Computed values

Formula	Symmetry	System	Theory	Remark	Result
AgGaGeSe4	No. 82	-	r2SCAN+rVV10	-	per-axis rms displacement of Ag atoms from equilibrium at 298 K 0.150 Å; per-axis rms displacement of Ga atoms from equilibrium at 298 K 0.115 Å; per-axis rms displacement of Ge atoms from equilibrium at 298 K 0.101 Å; per-axis rms displacement of Se atoms from equilibrium at 298 K 0.113 Å
cesium cerium sulfide (CsCe2S6)	No. 38	-	HSE06	-	calculated minimum vertical gap between the valence and conduction bands 0.82 eV
strontium lanthanum gold selenide (SrLaAuSe3)	No. 11	-	r2SCAN+rVV10	-	electron m* (∥ b) 0.18 m_e; electron effective mass at 17° from the a axis 0.27 m_e; electron effective mass at 17° from the normal to the ab plane 0.84 m_e
K4TeO5	I4	-	r2SCAN	-	electric field gradient (EFG) Vzz at potassium nuclei -3.43 ×10²¹ V/m²; asymmetry parameter η of the K EFG tensor 0.68; modulus of the potassium nuclear quadrupole coupling e²Qq/h 5.00 MHz; position of the highest-frequency peak in the potassium NQR spectrum 2.69 MHz; electric field gradient (EFG) Vzz at tellurium nuclei 5.16 ×10²¹ V/m²; asymmetry parameter η of the Te EFG tensor 0.00
Hf3GeO8	P-43m	-	r2SCAN	-	net magnetic moment μ 0.00 μ_B/atom
barium calcium uranium oxide (Ba4CaU3O12)	No. 12	-	r2SCAN+U	-	atomic volume 16.9 Å³/atom
palladium silver selenide (Pd7AgSe2)	No. 139	neutral selenium vacancy defect, 30 atoms per supercell	r2SCAN+D3(BJ)-ATM	doubtful: the average over energy may be far from the value at the Fermi level itself, and can even change the other way	density of states N(E) averaged over approximately EF ± 0.4 eV 0.601 states/eV per atom
niobium nickel silicide (Nb2NiSi2)	No. 12	-	r2SCAN	-	average Bader volume per Nb atom 14.4 Å^3; average Bader volume per Ni atom 13.0 Å^3; average Bader volume per Si atom 14.6 Å^3